DFT results

r2SCAN predicts that Li₁₆Nb₂ON₈ (R3̄) (absolute temperature 300 K) has a median mean free path Λ of thermal energy carriers of 26 nm, a median speed of heat-carrying phonons of 5.2 km s⁻¹ and a median lifetime of heat-carrying phonons of 4.1 ps.